tetragonal K4ZnMnV4O14 [P-4, no. 81], temperature: 300 by Boltzmann equation in PET-OMat, on a structure that the potential relaxed and DFT didn't -> average phonon broadening relative to mode frequency at 300 K from the BTE with a machine-learning force field 9.76 %
monoclinic K2HgGeSe4 [C2/c, no. 15], temperature: 300 by Boltzmann equation in PET-MAD, on a structure that the potential relaxed and DFT didn't -> average phonon broadening relative to mode frequency at 300 K from the BTE with a machine-learning force field 10.54 %